First-principles data

tetragonal intermetallic MgMn2Co4Zn in P4/mmm; DFT (r2SCAN); cell volume (8 atoms) 97.92 Å³
Y2Si2O7 in P43212; TM; cell volume (Z = 4) 536.3 Å³
orthorhombic oxonium nitrate in Pna21; r2SCAN+rVV10; cell volume (32 atoms) 276.8 Å³
tetragonal SrC2 in I4/mmm; DFT (r2SCAN); cell volume 114.8 Å³; number of atoms in the cell 6; volume per atom 19.13 Å³
AlB5N6 in P-6m2; PBE+D3(BJ); cell volume (Z = 1) 122.3 Å³
IrCoGeSi in P21; DFT (r2SCAN); cell volume (8 atoms) 101.5 Å³
rhombohedral Ce2Fe17N3 (cerium iron nitride) in R-3m; DFT (r2SCAN); cell volume (hexagonal axes, 66 atoms) 838.2 Å³
tetragonal Cu2HgPbSe4 (copper mercury lead selenide) in I-42m; hybrid DFT (HSE06); cell volume (Z = 2) 409.6 Å³
orthorhombic intermetallic Ca4Mn3Zn in Pmm2; AM05; cell volume 196.3 Å³; number of formula units Z 1; volume per atom 24.54 Å³
monoclinic sulfurous oxychloride in P21/m; PBEsol+D3(BJ); cell volume 179.1 Å³; number of atoms in the cell 8
rhombohedral InGaAl2O6 (indium gallium aluminum oxide) in R-3; DFT (r2SCAN); cell volume (hexagonal axes, 30 atoms) 315.0 Å³
cubic CsPbBr3 in Pm-3m; PET-OMat-S (machine-learned potential); cell volume (Z = 1) 216.6 Å³